Simulation summary

At the MACE-MPA-0 (machine-learned potential) level, CrRhGa (space group P3m1) shows a cell volume of 83.28 Å³ and a number of formula units Z of 2. According to r2SCAN+rVV10, Cs3RbTe (space group Pm-3m) has a cell volume of 423.0 Å³ and a number of atoms in the cell of 5. According to LDA, Pd2Au3In8 (space group Cmmm) has a cell volume of 543.2 Å³, a number of atoms in the cell of 26 and a volume per atom of 20.89 Å³. At the PET-OMat-S (machine-learned potential) level, WMo2N3 (space group P63/mmc) shows a cell volume (Z = 2) of 121.2 Å³ and a volume per atom of 10.10 Å³. At the PBEsol level, ordered CdSe0.75Te0.25 (space group Pm) shows a cell volume of 236.6 Å³ and a number of atoms in the cell of 8. According to r2SCAN+rVV10, La8SiBi5 (space group I-4) has a cell volume of 931.0 Å³ and a number of formula units Z of 2. According to r2SCAN+D3(BJ), Nb2As3P (space group Cm) has a cell volume of 209.1 Å³ and a number of atoms in the cell of 12. At the PET-MAD-S 1.6 (machine-learned potential) level, Ti2InC MAX phase shows a cell volume (8 atoms) of 120.1 Å³ and a volume per atom of 15.01 Å³. According to r2SCAN, Ti3MoSi2C6 (space group C2) has a cell volume (24 atoms) of 291.5 Å³. According to r2SCAN+rVV10, LaPuNBr3 (space group C2/m) has a cell volume (Z = 4) of 661.9 Å³. According to RPBE, VWCN (space group R3m) has a cell volume (hexagonal axes, Z = 3) of 121.2 Å³. At the r2SCAN level, CaY2RhO6 (space group P21/c) shows a cell volume of 250.6 Å³ and a number of atoms in the cell of 20.